Computed values

At the HSE level, chlorine on the oxygen site in β-K2CO3 (Wyckoff position 8f (0.17, 0.4, 0.69)) shows an E(+1/0) - E_VBM of 2.95 eV, an E_CBM - E(+1/0) of 2.84 eV, an E(0/-1) - E_VBM of 3.57 eV and an E_CBM - E(0/-1) of 2.22 eV.
At the HSE level, chlorine on the oxygen site in tetragonal Sn2O(SO4) [#114] (on the 8e position, fractional coordinates 0.15, 0.32, 0.44) shows an E(+1/-1) - E_VBM of 1.79 eV and an E_CBM - E(+1/-1) of 2.81 eV.